Simulation summary

| compound | space group | case | experiment | theory | remark | result |
|---|---|---|---|---|---|---|
| ordered Sn₀.₁Si₀.₉ | Imm2, orthorhombic | - | - | HSE06 | doubtful | theoretical smallest direct gap 0.867 eV |
| GaSi5 | Cmce | - | - | r2SCAN | - | mass per unit volume 2.88 g/cc; formation energy ΔE_cp relative to the most competing phases 23 meV atom⁻¹; cohesive energy (E_coh) 4.34 eV/atom; D(E_F) 0.07 per eV per atom |
| BaZnGa3 | I-4m2 | - | - | r2SCAN | - | ħω_p (intraband, unscreened) 4.87 eV; smallest eigenvalue of the unscreened plasma frequency tensor 4.24 eV; lowest volume plasmon energy E_p 11.94 eV; solar absorptance of an opaque sample 41 %; luminous transmittance of a 10 nm thick film 17 %; width of the hyperbolic region 0.00 eV |
| Mg₃GaN | Pm-3m, cubic | - | - | PBEsol | - | wavenumber of the lowest-lying optical phonon at the Brillouin zone centre (negative if imaginary) 157.4 cm-1; λ 0.335; electron mean free path at room temperature 11.73 nm |
| BeHgMg₂S₄ | R3m, rhombohedral | - | - | B3LYP | - | theoretical energy gap 2.56 eV |
| BaAs | Immm, orthorhombic | - | - | r2SCAN+rVV10 shifted to the HSE06 gap | - | n_∞ 2.68; electronic part of the relative permittivity (ε_el) 7.20; RI at 589 nm 3.02; long-wavelength birefringence 0.321; birefringence (λ = 589 nm) 0.639; direct-transition absorption onset at α = 1 × 10⁴ cm⁻¹ 1.37 eV |
| Sn₀.₈Zr₀.₁₄Ge₀.₀₆Ox glass | - | - | - | r2SCAN+rVV10 | a learned potential made the glass | vibrational specific heat (harmonic, T = 500 K) 0.461 kJ/(kg K); vibrational specific heat (harmonic, T = 600 K) 0.477 kJ/(kg K) |
| GdCuGe | P63/mmc | Si substituting for Ge, 1 in 8 | - | MACE-MPA-0 (machine-learned potential) | - | energy of substitution 0.06 eV |
| KHgPS₄ | P2₁/m, monoclinic | - | - | r2SCAN+rVV10 | - | electron effective mass for density of states calculations 1.9 mₑ; conduction-band effective DOS at room temperature 6.4e+19 cm^-3; energy separation to the next conduction band 0.54 eV; hole eff. mass 1.5 mₑ; hole density-of-states effective mass 2.9 mₑ; effective density of states in the valence band at room temperature 1.3e+20 cm^-3 |
| Hf3Ba on amorphous SiO2 | - | - | - | r2SCAN with HSE06 band edges | a learned potential made the glass; doubtful | p-type Schottky barrier height 6.44 eV |
| Ba₂LaO₃ | Immm, orthorhombic | - | - | r2SCAN | - | E_f -2.87 eV/atom |
| Cs₃Al₂Sb₃ | P2₁/m, monoclinic | Sb_Al | - | r2SCAN+rVV10 with HSE06 band edges | - | unpaired-spin count for q = +1 1; unpaired-spin count for q = 0 0.00; unpaired-spin count for q = -1 1; unpaired-spin count for q = -2 0.00 |
| KRbIn₂As₂O | Cm, monoclinic | - | - | PBEsol | - | volume 26.3 Å^3/atom |
| Fe₅Pb | Cmmm, orthorhombic | - | - | PBEsol | - | volume 13.0 Å^3/atom |
| stannite Cu2HgSnSe4 | I-42m | +1.2% biaxial strain in the (001) plane | unstrained Cu2HgSnSe4 (stannite, I-42m): band gap 0.17 eV (300 K, direct) | HSE06 | - | theoretical smallest direct gap 0.260 eV |
| SmRh₂Si₂ | I4/mmm, tetragonal | - | - | r2SCAN | - | single-crystal elastic constant C11 269 GPa; single-crystal elastic constant C12 132 GPa; single-crystal elastic constant C13 96.9 GPa; single-crystal elastic constant C33 246 GPa; single-crystal elastic constant C44 103 GPa; single-crystal elastic constant C66 133 GPa |
| Bi₂(SO₄)₃ | C2/c, monoclinic | - | - | r2SCAN | - | S–O nearest-neighbor distance 1.47 Å; Bi–O nearest-neighbor distance 2.25 Å |
| CoBr2·6H2O | C2/m | - | - | r2SCAN+U+rVV10 | - | average Co Bader charge 1.38 e; average O Bader charge -1.25 e; average H Bader charge 0.62 e; average Br Bader charge -0.69 e |
| Ba2GaNbO6 | Fm-3m | - | - | r2SCAN | - | energy above hull (E_hull) 0.0 meV atom⁻¹; cohesive energy (E_coh) 5.98 eV/atom; mass per unit volume 6.76 g/cc |
| DyCu₂Si₂ | I4/mmm, tetragonal | - | - | r2SCAN | - | average interband ε₂ between 800 and 2500 nm 18 |
| In₄Se₃ | Pnnm, orthorhombic | - | thermal conductivity 1 W/(m K) (polycrystal, 298 K, spark plasma sintered, micron-sized grains) | Boltzmann equation in r2SCAN | - | fraction of the phonon thermal conductivity carried by interband tunneling at room temperature (r2SCAN BTE) 17.00 %; lattice thermal conductivity anisotropy κ_max/κ_min at room temperature (r2SCAN) 2.57; lowest directional κ_L at room temperature (r2SCAN) 0.42 W/(m·K); average frequency-normalised phonon broadening at room temperature at the r2SCAN level 4.0 %; r2SCAN BTE lattice thermal conductivity at room temperature, averaged over x, y and z 0.71 W/(m·K) |
| Y₅LuN₆ | C2/m, monoclinic | - | - | PBEsol | - | wavenumber of the lowest-lying optical phonon at the Brillouin zone centre (negative if imaginary) 123.2 cm-1 |
| Pmmn Cu3Sn(100) on P21/c Pd7Se2(100) | - | - | - | r2SCAN+rVV10 | - | work of separation W_sep 2.44 J m-2; shortest film–substrate distance 2.55 Å; contact potential difference (CPD) -0.40 eV |
| okayamalite (Ca₂SiB₂O₇) | - | V_B | - | r2SCAN with HSE06 band edges | further charges may be stable | transition level ε(2+/+) measured from the VBM 0.18 eV; transition level ε(2+/+) measured down from the CBM 7.54 eV; transition level ε(+/0) measured from the VBM 1.65 eV; transition level ε(+/0) measured down from the CBM 6.07 eV; transition level ε(0/−) measured from the VBM 2.08 eV; transition level ε(0/−) measured down from the CBM 5.65 eV |
| Zr₄C₂SbTe | P-6m2, hexagonal | - | - | r2SCAN | - | theoretical energy gap 0.00 eV |
| YGa₂Ge₂ | P-3m1, trigonal | - | - | r2SCAN | - | phonon-limited basal-plane resistivity at room temperature 19.59 μΩ-cm; phonon-limited electrical resistivity ρ_c at room temperature 46.77 μΩ-cm; λ 0.429; electron mean free path at room temperature 8.282 nm |
| TaAs | I4₁md, tetragonal | silicon dissolved at low concentration | - | r2SCAN | it replaces As | enthalpy of solution at saturation 0.70 eV; volume change of the host lattice -0.9 Å³ per solute atom |
| KAg3Mn(CN)6 | P312 | - | - | r2SCAN | - | energy above hull (E_hull) 298 meV atom⁻¹; cohesive energy (E_coh) 4.99 eV/atom; mass per unit volume 2.93 g/cc |
| SrCu₂Si₂ | I4/mmm, tetragonal | - | - | r2SCAN | - | mass per unit volume 5.22 g/cc; formation energy ΔE_cp relative to the most competing phases 16 meV atom⁻¹; cohesive energy (E_coh) 4.16 eV/atom; D(E_F) 0.31 per eV per atom |
| NiTi₃S₆ | P-31c, trigonal | - | - | r2SCAN | - | bulk modulus B 69 GPa |
| Sr2Au6Sn3 | P-62m | - | - | r2SCAN | - | N(E_F) 0.41 per eV per atom |
| Cu₆FeSnS₈ | F-43m, cubic | - | - | r2SCAN | - | magnetisation μ_0M 0.082 T; spin polarisation P(E_F) 45 % |